| crystal | space group | theory | result |
|---|---|---|---|
| Ni5CuAl6 | Cmmm | r²SCAN | DOS within ~0.4 eV of EF 0.333 states/eV per atom |
| orthorhombic Tl3(BH4)Br2 | C222, no. 21 | r²SCAN+rVV10 | formation energy from the elements -0.41 eV/atom |